Computed values

Compound, Symmetry, Functional, Result
Sc2Se2O6ClF, Pm, r2SCAN, cell volume V 200.8 Å³; number of atoms in the cell 12
Cu2Sb2Sn, No. 166, r2SCAN, volume of the conventional unit cell (hexagonal axes) 317.2 Å³; number of atoms in the cell 15
Al9Nb2W, No. 69, r2SCAN+SOC, volume of the unit cell 740.6 Å³; number of formula units Z 4; volume per atom 15.43 Å³
SeSn2Te3Zn2, No. 65, PET-OMAD-S (machine-learned potential), unit cell volume (16 atoms) 410.3 Å³; volume per atom 25.65 Å³
Mg2La3Ag, P4/mmm, PET-OMAD-S (machine-learned potential), unit cell volume 172.1 Å³; number of atoms in the cell 6; volume per atom 28.69 Å³
GaInO4Zn, No. 160, PBEsol, cell volume V (hexagonal axes) 244.6 Å³; number of formula units Z 3
CaGeLa2N, No. 123, TM, volume of the conventional unit cell (5 atoms) 119.8 Å³
Cl3Fr2K, No. 164, r2SCAN, volume of the conventional unit cell 482.5 Å³; number of atoms in the cell 12
IrNiSi2, No. 31, PBE, unit cell volume 108.3 Å³; number of atoms in the cell 8
InN5Sc4, No. 71, PBE0, conventional cell volume (20 atoms) 230.9 Å³; volume per atom 11.55 Å³
Pd2TiIn, Fm-3m, rev-vdW-DF2, unit cell volume (Z = 4) 263.0 Å³; volume per atom 16.44 Å³
KLaO6TiZr, No. 216, MACE-MPA-0 (machine-learned potential), cell volume 530.3 Å³; number of atoms in the cell 40
Ag2GeSiSr, No. 107, r2SCAN, cell volume 208.3 Å³; number of atoms in the cell 10; volume per atom 20.83 Å³
B4OsTa4W, No. 83, PBE, volume of the unit cell 243.2 Å³; number of formula units Z 2
GaIn3Se6, No. 146, HSE06, unit cell volume (hexagonal axes) 736.7 Å³; number of atoms in the cell 30; volume per atom 24.56 Å³
Bi2NaRbTe4, No. 5, r2SCAN, cell volume V 638.8 Å³; number of atoms in the cell 16; volume per atom 39.92 Å³
CuSn, No. 63, r2SCAN, unit-cell volume (8 atoms) 145.7 Å³; volume per atom 18.21 Å³
clinocervantite (O2Sb), -, MACE-MPA-0 (machine-learned potential), unit cell volume (24 atoms) 332.1 Å³; volume per atom 13.84 Å³
Ag2Ti2O2(AsO4)(PO4), Pna21, r2SCAN+rVV10, unit cell volume 840.3 Å³; number of atoms in the cell 64
CoNi2, No. 164, PBEsol, conventional cell volume 31.15 Å³; number of formula units Z 1
As2Na2Sn, No. 36, r2SCAN+rVV10, unit cell volume 496.4 Å³; number of atoms in the cell 20; volume per atom 24.82 Å³
rock-salt BaTe, No. 225, MACE-MPA-0+D3(BJ) (machine-learned potential), volume of the conventional unit cell (8 atoms) 341.9 Å³; volume per atom 42.74 Å³
Gd5O16Rb17, No. 2, r2SCAN, cell volume 1874 Å³; number of formula units Z 2
Ta2NO7, P-1, r2SCAN+rVV10, cell volume V 981.6 Å³; number of atoms in the cell 80